r²SCAN predicts that a neutral Pt vacancy in MoCo4Pt in F-43m (24-atom cell, from the pure elements) (remark: doubtful) has a defect formation enthalpy ΔH$_f$ of 3.14 eV.
rVV10 gives C$_8$H$_2$Cl$_4$O$_4$ in C2/m, #12 an average first-shell bond length around the Cl site of 1.731 Å.
r²SCAN+U predicts that Ag2CrF5 in Immm (remark: without LO-TO splitting) has a highest Γ-point phonon frequency of 541 cm⁻¹.
r²SCAN+rVV10 gives GaLiRb$_2$Sb$_2$ in Ibam, #72 a modulus of the lithium nuclear quadrupole coupling e²Qq/h of 0.082 MHz, a highest NQR transition frequency for Li of 0.046 MHz, a V$_{zz}$ at the Ga nucleus of 0.96 ×10²¹ V/m², an EFG asymmetry parameter η at the Ga site of 0.19, a modulus of the gallium nuclear quadrupole coupling e²Qq/h of 3.96 MHz and a highest NQR transition frequency for Ga of 1.99 MHz.
r²SCAN, from the Fermi surface gives NbZrSr$_2$O$_6$ in C2/m, #12 an average unscreened plasma frequency of 3.26 eV.
r²SCAN gives Al$_{10}$Fe$_2$Th in Cmcm, #63 an incompressibility of 102 GPa.
r²SCAN predicts that Na2Sb4O7 in C2/c has an incompressibility of 23 GPa.
LDA predicts that TiCaF$_5$ in C2/c, #15 (remark: doubtful: it includes the strain energy of another functional's geometry) has a formation energy from the elements of -3.78 eV per atom.
SOGGA gives Al$_2$Ga$_2$N$_3$As in P1, #1 a density of states N(E) averaged over approximately E$_F$ ± 0.4 eV of 0.055 states/eV per atom.
In experiments on VO2 (P21/c), the formation enthalpy is -342 kcal/mol for V2O4 (298 K). r²SCAN gives VO$_2$ in P2$_1$/c, #14 a formation energy from the elements of -2.59 eV per atom.
r²SCAN+U gives K3MnO4 in P213 a ⟨V$_{Bader}$⟩(K) of 19.6 Å³, a ⟨V$_{Bader}$⟩(Mn) of 7.9 Å³ and a ⟨V$_{Bader}$⟩(O) of 17.9 Å³.
HSE predicts that Pb$_2$RbCsF$_6$ in Amm2, #38 has a calculated band gap of 4.61 eV.
r²SCAN+rVV10 shifted to the HSE06 gap predicts that UTeBr in Pmmn has a calculated optical absorption onset relative to E$_g$ of 0.04 eV, a direct absorption onset at α = 10 μm⁻¹ of 1.76 eV, an α at 589 nm (direct transitions only) of 22 per μm and a η$_{max}$ of an ideal 0.5 μm thick solar cell (direct transitions only) of 28.1 %.
r²SCAN predicts that Ga$_2$RuCa in Pnma, #62 has a plasma frequency ω$_p$ of 2.29 eV, a square root of the mean-square Fermi velocity of 2.77 ×10⁵ m/s, a product of resistivity and mean free path of 28.0 ×10⁻¹⁶ Ω m², a minimum plasma energy ħω_p of 1.83 eV, a maximum plasma energy ħω_p of 2.53 eV and a product of resistivity and electron mean free path along the most favourable axis of 22.8 ×10⁻¹⁶ Ω m².
SevenNet-l3i5 (machine-learned potential) predicts that a neutral V$_{Ga}$ center in GaNiFeNb in F$\bar{4}$3m, #216 (32-atom cell, μ$_i$ = μ$_i$(pure element)) has a defect formation enthalpy ΔH$_f$ of 2.81 eV.
r²SCAN predicts that RhCoZrSi$_2$ in I$\bar{4}$m2, #119 has a number of electrons in occupied 4d states per Zr atom of 3.1, a centre of gravity of the occupied Zr 4d states with respect to the Fermi energy of -2.65 eV, a number of electrons in occupied 3d states per Co atom of 8.0, a centre of gravity of the occupied Co 3d states with respect to the Fermi energy of -2.04 eV, a number of electrons in occupied 4d states per Rh atom of 8.4 and a centre of gravity of the occupied Rh 4d states with respect to the Fermi energy of -3.79 eV.